{"compound": "AlO8RuSr4", "space_group": "Cmmm, no. 65", "system": "(1 0 1) face, terminated by AlO8RuSr4 over AlO8RuSr4, from the bulk band edges", "method": "r²SCAN", "surface ionization potential (IP) [eV]": 4.32}